r2SCAN meta-GGA run on Ti₆ON₅ (space group No. 12) finished: computed electronic band gap = 0.00 eV